First-principles data

Compound & Space group & Case & Functional & Remark & Result \\
\hline
CaRh₄In₈ & I4/mmm, tetragonal & - & r²SCAN & - & volume-normalised absorption cross-section of a small spherical particle in water over 400–700 nm 20 μm²/μm³; volume-normalised absorption cross-section of a small spherical particle in water over 700–1350 nm 5.8 μm²/μm³ \\
κ-Ga₂O₃ & Pna2₁, orthorhombic & - & r²SCAN & - & average Ga Bader charge 2.00 e; average O Bader charge -1.33 e \\
CdSiPAs & I2₁2₁2₁, orthorhombic & - & PBEsol & - & formation energy per atom -0.1 eV atom⁻¹ \\
Na₂CaZnAs₂ & Pmc2₁, orthorhombic & - & r2SCAN with spin–orbit coupling & - & SOC-induced split-off energy of the valence band 0.25 eV; valence-band spin splitting 17 meV; spin-splitting parameter α of the valence band 0.56 eV Å; CB spin splitting 0.00 meV \\
Ga₇BN₈ & Cm, monoclinic & N antisite on the B site & r2SCAN with HSE06 band edges & - & N_unpaired (q = +2) 0.00; N_unpaired (q = +1) 1; N_unpaired (q = 0) 0.00; N_unpaired (q = -1) 1; N_unpaired (q = -2) 0.00 \\
CdSc₂SiO₆ & R3, rhombohedral & - & PBEsol & - & formation energy per atom -2.8 eV atom⁻¹ \\
junction between InAlP (In fraction 0.4375) and AlAsSb (Sb fraction 0.0625), coherently strained to (001)-oriented GaAs & - & - & HSE06 with spin–orbit coupling & - & valence band step from the second layer to the first layer -0.430 eV; calculated energy gap of the second layer 1.778 eV \\
Li₂Ca₃N₆ & Pmma, orthorhombic & - & r²SCAN & - & elastic stiffness constant C44 50.1 GPa; elastic stiffness constant C55 32.0 GPa; elastic stiffness constant C66 29.4 GPa \\
Ga₂AlTe₃ & C2/m, monoclinic & - & r2SCAN+rVV10 & - & bulk modulus K 23 GPa \\
LaInO & P4/nmm & - & r²SCAN & - & dω_max/dP 8.5 cm-1/GPa; Gruneisen parameter of the highest phonon mode 1.14; lowest mode gamma of vibrations at 50 cm-1 or higher 0.56; bulk modulus 57 GPa \\
Sr2Rh3CuSb4 & P-4m2 & - & r²SCAN & - & EFG Vzz (Sr) -1.39 ×10²¹ V/m²; electric field gradient asymmetry η at the strontium nucleus 0.83; magnitude of the Sr quadrupole coupling constant 10.3 MHz; max. NQR freq. (Sr) 1.61 MHz; EFG Vzz (Cu) 0.38 ×10²¹ V/m²; electric field gradient asymmetry η at the copper nucleus 0.00 \\
ilmenite NiTiO₃ & R3̄, rhombohedral & - & r²SCAN & - & calculated width of the largest electronic gap close to EF 2.124 eV; calculated E_gap (HOMO-LUMO) 2.124 eV \\
MoO(OH) & P21/m & - & r2SCAN+U+rVV10 & - & net magnetic moment μ 0.0 μB per atom \\
hexagonal La2O3 & P-3m1 & N on O's site next to Sr on La's site & HSE06 & N_O–Sr_La(+6) may not be converged & metastable transition level ε(+6/+5) measured from the VBM 0.70 eV; metastable transition level ε(+6/+5) measured down from the CBM 4.60 eV \\
In₄PAs₃ & I4̄2m, tetragonal & - & GFN1-xTB (tight binding) & - & lowest optical phonon frequency at Γ (imaginary shown as negative) 18.69 cm⁻¹ \\
Cs₃TlAs₂ & Ibam, orthorhombic & - & r2SCAN+rVV10 & - & mean atomic volume 40 Å^3/atom \\
K₂TiOSe₂ & C2/m, monoclinic & - & r2SCAN+rVV10 & - & energy above hull (E_hull) 82 meV per atom; atomization energy per atom 4.36 eV atom⁻¹; mass per unit volume 2.89 g/cm^3 \\
EuAuCd & Pnma & - & r²SCAN & - & magnitude of the Eu spin magnetic moment with spin-orbit coupling 6.78 Bohr magnetons \\
Rb & Im-3m & - & r²SCAN & - & lightness (L*) 93; CIE a* -1; CIELAB b* 6; metric chroma C*ab 6 \\
BeB₂O₄ & Pc, monoclinic & - & r²SCAN & - & bulk modulus K 210 GPa \\
NiTa₂O₆ & P4₂/mnm, tetragonal & - & r2SCAN+U & - & formation energy per atom -2.8 eV atom⁻¹ \\
La₄C₂S & R3̄m, rhombohedral & - & r2SCAN+rVV10 & - & elastic stiffness constant C11 99.8 GPa; elastic stiffness constant C12 36.7 GPa; elastic stiffness constant C13 19.4 GPa; elastic stiffness constant C33 73.1 GPa; elastic stiffness constant C44 -0.3 GPa; elastic stiffness constant C14 0.6 GPa \\
MnNiIr₆ & P4/mmm, tetragonal & - & r²SCAN & - & ε′(633 nm) -12; ε2 at 633 nm 43 \\
Ti₂CoPt₂CuAl₂ & P4̄m2, tetragonal & - & r²SCAN & - & bulk resistivity times mean free path along the axis where the product is largest 49.6 ×10⁻¹⁶ Ω m² \\
RhTe2 & Pa-3 & - & r²SCAN & - & lightness (L*) 75; CIE a* 0.00; CIELAB b* -1; metric chroma C*ab 1 \\
Cu₂FeAlO₄ & P3̄m1, trigonal & - & r2SCAN+U & with a gain too small to trust & spin-spiral twist rate q 284 ° per nm; pitch length of the magnetic spiral 13 Å; canting angle from collinear alignment of the spin spiral's closest spins that rotate relative to each other 83 ° \\
TaGe₂ & I4/mmm, tetragonal & - & PBEsol & - & DOS within ~0.2 eV of EF 0.273 states/eV per atom; avg. Fermi velocity vF 7.889 10⁵ m/s \\
Rb₄Te₃S₃ & P1, triclinic & - & r2SCAN+rVV10 & - & net magnetic moment μ 0.0 μB per atom \\
Ag₂ThI₈ & C2/m, monoclinic & - & r2SCAN+rVV10 & - & energy above hull (E_hull) 45 meV per atom; atomization energy per atom 2.90 eV atom⁻¹; mass per unit volume 5.18 g/cm^3; E_form (SOC) -0.679 eV atom⁻¹ \\
PdTeS & P3m1, trigonal & - & r2SCAN+rVV10 & - & spectral width of the indefinite-permittivity range 0.00 eV; average interband ε₂ between 800 and 2500 nm 53 \\
Sc6VO12 & R-3 & (31-42) surface & r²SCAN & - & E_surf 0.8 J m⁻² \\
WMoS₄ & Amm2, orthorhombic & substitutional N on the S site, 4e site at (0.5, 0.12, 0.83), most favorable growth conditions for the defect & r2SCAN+rVV10 with HSE06 band edges & - & E_f(q = 0, EF = E_VBM) 1.63 eV; E_f(q = -1, EF = E_VBM) 1.73 eV \\